## CmCuPO (space group P4/nmm)
r²SCAN results
shear modulus: 46.5 GPa
Young's modulus: 120 GPa

## CaCdSn (space group Pnma)
r2SCAN+rVV10 results
shear modulus: 28 GPa
Young's modulus: 71 GPa

## Li2TiS3 (space group C2/m)
PBE results
shear modulus: 33 GPa
Young's modulus: 81 GPa

## CoPd4Be5 (space group P4/mmm)
r²SCAN results
shear modulus: 102 GPa
Young's modulus: 260 GPa

## KI (space group Fm-3m)
r2SCAN+rVV10 results
shear modulus: 7 GPa
Young's modulus: 18 GPa
observed: shear modulus 6.2 GPa (cubic), Young's modulus 14 GPa

## Zr4BeC4 (space group P3m1)
r²SCAN results
shear modulus: 174 GPa
Young's modulus: 413 GPa

## Ti4VS5 (space group P-6m2)
r²SCAN results
shear modulus: 102 GPa
Young's modulus: 242 GPa

## hexagonal cesium nickel fluoride
r2SCAN+rVV10 results
shear modulus: 14 GPa
Young's modulus: 36 GPa

## RbKPb2S3 (space group Cc)
r2SCAN+rVV10 results
shear modulus: 7 GPa
Young's modulus: 18 GPa

## Ce2NiN2 (space group I4/mmm)
r²SCAN results
shear modulus: 68.6 GPa
Young's modulus: 177 GPa

## Lu2CoRhO6 (space group P21/c)
r2SCAN+U results
shear modulus: 96 GPa
Young's modulus: 253 GPa

## Si3O4NF (space group Cm)
r²SCAN results
shear modulus: 41 GPa
Young's modulus: 100 GPa

## RbSnS4 (space group P2_1/c)
r2SCAN+rVV10 results
shear modulus: 12 GPa
Young's modulus: 30 GPa

## LiTaPd2 (space group C2/m), spin polarization neglected
r²SCAN results
shear modulus: 33 GPa
Young's modulus: 86 GPa

## KFeMo2O8 (space group P-3m1)
r²SCAN results
shear modulus: 23.8 GPa
Young's modulus: 60 GPa

## wurtzite aluminum phosphide (space group P6_3mc)
r²SCAN results
shear modulus: 50 GPa
Young's modulus: 127 GPa

## AmCrB4 (space group Cmmm)
r²SCAN results
shear modulus: 185 GPa
Young's modulus: 415 GPa

## BiRuSe (space group P21/c)
r²SCAN results
shear modulus: 74 GPa
Young's modulus: 184 GPa

## SrRhCuP2 (space group P4/nmm)
r²SCAN results
shear modulus: 36 GPa
Young's modulus: 93 GPa

## WNiSi (space group Cmcm)
r²SCAN results
shear modulus: 156 GPa
Young's modulus: 398 GPa

## Y2NiAu (space group Amm2)
r²SCAN results
shear modulus: 27 GPa
Young's modulus: 72 GPa

## TiMo3B4 (space group Amm2)
r²SCAN results
shear modulus: 206.8 GPa
Young's modulus: 505 GPa

## Li2MgC (space group Fm-3m)
r2SCAN+rVV10 results
shear modulus: 20 GPa
Young's modulus: 55 GPa

## Yb2OF2 (space group P-3m1)
r²SCAN results
shear modulus: 42.3 GPa
Young's modulus: 111 GPa